At the DFT-r2SCAN level, La$_{4}$AlGe$_{3}$ (space group Pmm2) shows a resistivity–mean free path product along the worst axis of 63.1 ×10⁻¹⁶ Ω m² and a spin polarisation of the current of 1 %.
At the r2SCAN+rVV10 level, BaHfZnAs$_{3}$ (space group P2$_{1}$/m) shows a resistivity–mean free path product along the worst axis of 98.3 ×10⁻¹⁶ Ω m².
According to DFT-r2SCAN, LaY$_{2}$Mg (space group P4mm) has a resistivity–mean free path product along the worst axis of 61.5 ×10⁻¹⁶ Ω m².
At the DFT-r2SCAN level, YZn$_{2}$Si$_{2}$ (space group I4/mmm) shows a resistivity–mean free path product along the worst axis of 18.2 ×10⁻¹⁶ Ω m².